cubic MgAl$_{2}$O$_{4}$ (110) on cubic ZnGa$_{2}$O$_{4}$ (110) was studied in r²SCAN+rVV10, where its work of separation equals 4.19 J m⁻², its closest atomic contact across the interface equals 1.92 angstrom and its interface dipole equals -0.888 eV.